Computed values

## F6PdSc (P-1)
r2SCAN results
⟨q_Bader⟩(Pd): 1.70 e
⟨q_Bader⟩(Sc): 2.27 e
⟨q_Bader⟩(F): -0.66 e